First-principles data

When Zn4MnTe5 in P3m1, no. 156 is calculated with r2SCAN+rVV10, the magnetic moment is 0.00 μB per formula unit.
We ran hybrid DFT (HSE06) on PdCr2Te4 in C2/m, no. 12 (remark: not the ground state) and found that its net moment per formula unit is 6.13 μB.
When Sc5As2 in C2/c, no. 15 is calculated with DFT (r2SCAN), the total spin moment per formula unit is 1.45 μB.
When (NH4)2HfBr6 in Fm-3m, no. 225 is calculated with rev-vdW-DF2, the magnetic moment is 0.00 μB per formula unit.